Calculated properties

| crystal | symmetry | functional | remark | heat of formation [eV atom⁻¹] | experiment |
|---|---|---|---|---|---|
| Rb2NaNF6 | Fm-3m, #225 | r2SCAN+D3(BJ) | - | -1.75 | - |
| CuCl2 (copper dichloride) | Pnnm, #58 | DFT-r2SCAN | - | -0.75 | CuCl2 (C2/m): formation enthalpy = -220.1 kJ/mol (298 K) |
| ScZnAg2 | P4mm, #99 | SevenNet-0 (machine-learned potential) | - | -0.22 | - |
| HfZr5N5 | C2/m, #12 | OFR2 | - | -1.79 | - |
| Ni2AgCu2 | I4mm, #107 | SCAN+rVV10 | doubtful: it includes the strain energy of another functional's geometry | 0.12 | - |
| LiIrSSe | R3m | vdW-DF2 | - | -0.59 | - |
| Ti2Hf2CN3 | Imm2 | DFT-HSE06 | doubtful: it includes the strain energy of another functional's geometry | -1.61 | - |
| Pu2BrCl3 | C2/m, #12 | r2SCAN+rVV10 | - | -2.13 | - |
| BiMn2Cl8 | P-1, #2 | r2SCAN+U+rVV10 | - | -1.26 | - |
| BaNi3 | R-3m | MS-PBEl | doubtful: it includes the strain energy of another functional's geometry | 0.06 | - |
| Sc4GaS3 | C2/m, #12 | DFT-r2SCAN | - | -1.74 | - |
| Zr10RhSnSb4 | I422, #97 | DFT-r2SCAN | - | -0.75 | - |